DFT results

r2SCAN+U predicts that orthorhombic Co₃O₅F (space group Pmn2₁, orthorhombic) has a fractional change in magnetic moment per fractional change in volume of 2.60 and a bulk modulus of 188 GPa. r²SCAN predicts that orthorhombic Mn₂YSi₃ (space group Cmcm, orthorhombic) has a fractional change in magnetic moment per fractional change in volume of 2.18 and a bulk modulus of 116 GPa. r²SCAN gives FeCoRuSi (space group F-43m) a fractional change in magnetic moment per fractional change in volume of 0.28 and a bulk modulus of 241 GPa. r²SCAN predicts that orthorhombic AlGd (space group Cmcm, orthorhombic) has a fractional change in magnetic moment per fractional change in volume of 0.12 and a bulk modulus of 63.3 GPa. r2SCAN+rVV10 predicts that MnTaSe4 (space group C2/m) has a fractional change in magnetic moment per fractional change in volume of 0.43 and a bulk modulus of 30.8 GPa. r²SCAN gives orthorhombic Cu₂Co (space group Cmcm, orthorhombic) a fractional change in magnetic moment per fractional change in volume of 0.48 and a bulk modulus of 168 GPa. r²SCAN predicts that hexagonal GaCr₃C₂ (space group P6₃/mmc, hexagonal) has a fractional change in magnetic moment per fractional change in volume of 1.36 and a bulk modulus of 155 GPa. r²SCAN gives tetragonal Cr₄Mo₅V (space group P4/mmm, tetragonal) a fractional change in magnetic moment per fractional change in volume of 10.8 and a bulk modulus of 231 GPa. r²SCAN predicts that ScMnNi (space group Imma) has a fractional change in magnetic moment per fractional change in volume of 0.77 and a bulk modulus of 110 GPa. r²SCAN gives La6NbO12 (space group R-3) a fractional change in magnetic moment per fractional change in volume of 0.31 and a bulk modulus of 135 GPa. r²SCAN predicts that tetragonal AuPd₆Fe (space group P4/mmm, tetragonal) has a fractional change in magnetic moment per fractional change in volume of 0.16 and a bulk modulus of 180 GPa. r²SCAN gives LaZnTl (space group P63/mmc) a fractional change in magnetic moment per fractional change in volume of -2.36 and a bulk modulus of 56.8 GPa. r²SCAN gives orthorhombic Cu₃Ni (space group Cmmm, orthorhombic) a fractional change in magnetic moment per fractional change in volume of 3.62 and a bulk modulus of 173 GPa. r²SCAN predicts that monoclinic Cr₂Ho₂C₃ (space group C2/m, monoclinic) (remark: 4f moments left out) has a fractional change in magnetic moment per fractional change in volume of 4.71 and a bulk modulus of 160 GPa. r2SCAN+rVV10 predicts that rhombohedral Mo₂CrTe₄Se₂ (space group R3m, rhombohedral) has a fractional change in magnetic moment per fractional change in volume of 0.44 and a bulk modulus of 38.7 GPa. r²SCAN predicts that tetragonal ZnZr₄Sc (space group P4/mmm, tetragonal) has a fractional change in magnetic moment per fractional change in volume of 1.67 and a bulk modulus of 85.8 GPa. r²SCAN gives Y2Sc2Ge2N (space group I4/mmm) a fractional change in magnetic moment per fractional change in volume of 1.27 and a bulk modulus of 98.6 GPa. r2SCAN+rVV10 gives BaNi (space group R-3m) a fractional change in magnetic moment per fractional change in volume of 1.33 and a bulk modulus of 20.9 GPa. r²SCAN gives tetragonal Co₄Mn₃Sb (space group I4/mmm, tetragonal) a fractional change in magnetic moment per fractional change in volume of 0.26 and a bulk modulus of 191 GPa. r2SCAN+U gives orthorhombic NiZn₂O₄ (space group Imma, orthorhombic) a fractional change in magnetic moment per fractional change in volume of 3.22 and a bulk modulus of 176 GPa. r²SCAN gives Mn3AlC2 (space group P63/mmc) a fractional change in magnetic moment per fractional change in volume of 1.00 and a bulk modulus of 176 GPa. r²SCAN predicts that V6AuSb (space group Pm-3) has a fractional change in magnetic moment per fractional change in volume of 2.77 and a bulk modulus of 133 GPa. r²SCAN predicts that orthorhombic Zn₆Ti₅Zr (space group Immm, orthorhombic) has a fractional change in magnetic moment per fractional change in volume of 12.2 and a bulk modulus of 112 GPa. r2SCAN+U predicts that La2Mo2O7 (space group Pnnm) has a fractional change in magnetic moment per fractional change in volume of 2.77 and a bulk modulus of 128 GPa.